Calculated properties

Task: estimate the hybrid DFT (HSE06) result for Al₂GeSe in #122.
Answer: volume of the conventional unit cell (Z = 4) 380.5 Å³

Task: estimate the DFT (r2SCAN) result for Mn2CuPSe in P-6m2.
Answer: volume of the conventional unit cell (Z = 1) 83.20 Å³ and volume per atom 16.64 Å³

Q: What does DFT (r2SCAN) give for SnOsHfMg in #216?
A: The volume of the unit cell is 281.8 Å³ and the number of formula units Z is 4.

Task: estimate the DFT (r2SCAN) result for lanthanum titanium trioxide (LaTiO₃) in #12.
Answer: unit cell volume (Z = 4) 301.7 Å³

Task: estimate the DFT-LDA result for Co₃NiSi₈ in #65.
Answer: cell volume V 295.0 Å³, number of formula units Z 2 and volume per atom 12.29 Å³

Q: What does DFT (r2SCAN) give for Be₄Si₂BPN₈ in #1?
A: The volume of the unit cell is 125.1 Å³ and the number of atoms in the cell is 16.

Q: What does r²SCAN+rVV10 give for SrAgCsBr₄ in #11?
A: The cell volume V is 480.1 Å³ and the number of formula units Z is 2.

Q: What does DFT (r2SCAN) give for CsKCoO3 in Ama2?
A: The conventional cell volume (Z = 4) is 478.6 Å³.